{"compound": "lithium chromium chloride (Li2CrCl6)", "space_group": "P312", "method": "r2SCAN+rVV10", "calculated band gap [eV]": 0.00}